Crystal, Symmetry, Case, Theory, Remark, Static dielectric constant ε0, lab value
CsAg2Cl3, "Immm, No. 71", cell parameters taken from RbAg2Cl3, GGA-PBEsol, -, 8.2, -
CaSr2As2, P-3m1, -, GGA-PBEsol, doubtful, 18.9, -
GaP, "P42/mnm, No. 136", -, r2SCAN meta-GGA, -, 10.8, "GaP (cubic, F-43m): static permittivity 11.1"
zincblende GeSi, -, -, HSE06+D3, -, 12.1, -
Sn3GeSe4, "Pm, No. 6", -, r2SCAN and r2SCAN+rVV10, -, 28.6, -
ZrNbO4, "I41md, No. 109", -, PBEsol+U, -, 41.6, -
Bi2Te2O5(TeO3)2, "P21/c, No. 14", -, r2SCAN meta-GGA, -, 26.9, -
Sr2MgZn(CN2)4, "Pban, No. 50", -, r2SCANh, -, 10.1, -
Mg2CdZnSe4, "P-4m2, No. 115", -, r2SCAN meta-GGA, -, 8.2, -
double perovskite Sr2MgUO6, -, -, r2SCAN meta-GGA, -, 14.1, -
Hf2SnSiO8, "Imm2, No. 44", -, GGA-PBEsol, -, 27.6, -
zincblende BeSe, -, "(001) biaxial strain, ε = +0.5%", DFT-LDA, -, 7.6, -
CsGaTe2, "P-1, No. 2", -, GGA-PBEsol, -, 9.2, -
HgP2, "R3m, No. 160", -, r2SCAN and r2SCAN+rVV10, -, 17.7, -
Zr11VO24, "P1, No. 1", -, "r2SCAN, with HSE06's ε∞", -, 19.7, -
CaSiGeO5, "C2/c, No. 15", -, GGA-PBEsol, -, 11.5, -
La4Se3SCl4, "Pm, No. 6", "(001) biaxial strain, ε = -1.2%", GGA-PBEsol, doubtful, 17.9, -
Rb2MnZr3O2F12, "Imm2, No. 44", -, PBEsol+U, -, 17.8, -
NiAsO3, "P1, No. 1", -, "r2SCAN+U, with HSE06's ε∞", -, 8.7, -
Mg2MoO4(SeO3), P21, -, r2SCAN meta-GGA, -, 6.8, -
Rb2CaThO4, P2/m, "+3.6% biaxial strain in the (010) plane, other dimensions held", r2SCAN meta-GGA, -, 17.8, -
SrAsF5, "Pbcm, No. 57", -, r2SCAN meta-GGA, -, 12.9, -
Sr2NiN2, I4/mmm, -, r2SCAN and HSE06, -, 14.7, -
BeAl2SiN4, "Pc, No. 7", -, r2SCAN meta-GGA, -, 8.6, -
HgZnSi2As3P, "Pc, No. 7", -, r2SCANh, -, 13.5, -
Cd4SiGeO8, "F-43m, No. 216", -, r2SCAN meta-GGA, -, 10.6, -
Co3InSnS2, R-3m, -, r2SCAN meta-GGA, -, 51.9, -
RbAsS2, "Cc, No. 9", "(010) biaxial strain, ε = -1%", GGA-PBEsol, -, 7.8, -
Rb3TlCl6, "P21/c, No. 14", -, r2SCAN and r2SCAN+rVV10, -, 7.0, -
Be2SnSiP4, I-4, -, r2SCAN meta-GGA, -, 11.0, -
Li2MnSnS4, "Pc, No. 7", -, r2SCAN and HSE06, -, 7.0, -
CsSmCdTe3, "Cmcm, No. 63", -, r2SCAN and r2SCAN+rVV10, -, 12.0, -